DFT results

AgF6Zn [R-3, No. 148] by r2SCAN -> shear modulus μ 24.3 GPa, Young's modulus 57.4 GPa, Poisson's coefficient ν 0.18, ρ 4.67 g/cc, bulk modulus (K) 25.5 GPa, A_U 3.5
CrFe2Ni5 [I4/mmm] by r2SCAN -> shear modulus μ 98.6 GPa, Young's modulus 253 GPa, Poisson's coefficient ν 0.28, ρ 8.50 g/cc, bulk modulus (K) 192 GPa, A_U 0.76
MgO7P2V [P-1, No. 2] by r²SCAN+U -> shear modulus μ 57.0 GPa, Young's modulus 140 GPa, Poisson's coefficient ν 0.23, ρ 3.41 g/cc, bulk modulus (K) 79.6 GPa, A_U 1.1
In2MgRh2 [Imma, No. 74] by r2SCAN -> shear modulus μ 55.8 GPa, Young's modulus 141 GPa, Poisson's coefficient ν 0.27, ρ 8.13 g/cc, bulk modulus (K) 99.5 GPa, A_U 0.43
M'-type europium orthotantalate by r2SCAN -> shear modulus μ 72.8 GPa, Young's modulus 189 GPa, Poisson's coefficient ν 0.29, ρ 8.65 g/cc, bulk modulus (K) 149 GPa, A_U 0.24
Al2Ni4Zr3 [C2/m, No. 12] by r2SCAN -> shear modulus μ 45.7 GPa, Young's modulus 124 GPa, Poisson's coefficient ν 0.36, ρ 6.65 g/cc, bulk modulus (K) 143 GPa, A_U 1.2
B2BaGeO6 [R-3c, No. 167] by r²SCAN+rVV10 -> shear modulus μ 52 GPa, Young's modulus 138 GPa
cubic AlO4V2 by r2SCAN -> shear modulus μ 91 GPa, Young's modulus 239 GPa
Hf2N2Ti [R-3m, No. 166] by r2SCAN -> shear modulus μ 138 GPa, Young's modulus 341 GPa
Mn3P4Rh3Sc [P-6m2, No. 187] by r2SCAN -> shear modulus μ 83.5 GPa, Young's modulus 209 GPa, Poisson's coefficient ν 0.25, ρ 6.96 g/cc, bulk modulus (K) 140 GPa, A_U 0.02
Mg3O6W [R-3, No. 148] by r2SCAN -> shear modulus μ 73.0 GPa, Young's modulus 188 GPa, Poisson's coefficient ν 0.29, ρ 5.38 g/cc, bulk modulus (K) 146 GPa, A_U 0.58
MgNiAl [Imma] by r2SCAN -> shear modulus μ 74.2 GPa, Young's modulus 181 GPa, Poisson's coefficient ν 0.22, ρ 4.16 g/cc, bulk modulus (K) 108 GPa, A_U 0.18
Ge2Pt3Sn2 [C2/m, No. 12] by r2SCAN -> shear modulus μ 35.0 GPa, Young's modulus 95.5 GPa, Poisson's coefficient ν 0.36, ρ 11.5 g/cc, bulk modulus (K) 116 GPa, A_U 2.1
MgN2W [P2_1/m, No. 11] by r²SCAN+rVV10 -> shear modulus μ 149 GPa, Young's modulus 372 GPa
Al5PdY3 [P-62m, No. 189] by r2SCAN -> shear modulus μ 65.0 GPa, Young's modulus 157 GPa, Poisson's coefficient ν 0.21, ρ 4.55 g/cc, bulk modulus (K) 88.8 GPa, A_U 0.29
C2H9N4O4P [Cc, No. 9] by r²SCAN+rVV10 -> shear modulus μ 8.1 GPa, Young's modulus 21.2 GPa, Poisson's coefficient ν 0.31, ρ 1.75 g/cc, bulk modulus (K) 16.6 GPa, A_U 1.2